Computed values

1. Ba₄FeO₈Pa in Cmmm: r2SCAN meta-GGA magnetic moment 0.0 μB/atom
2. FeSb₂Ti₆ in P6̄2m: r2SCAN meta-GGA absorption cross section per unit volume of a small sphere in water from 400 to 700 nm 13 μm²/μm³, absorption cross section per unit volume of a small sphere in water from 700 to 1350 nm 4.7 μm²/μm³